Within r2SCAN+rVV10, TaNi5Te2 [I4/mmm] is found to have a unit cell volume of 260.8 Å³ and a number of atoms in the cell of 16.
Ti2Si [Immm] was studied in PET-OMAD-S (machine-learned potential) (remark: doubtful: it relaxed to a cell whose proportions differ from the given one's by over 8%), where its unit-cell volume (Z = 2) equals 89.86 Å³.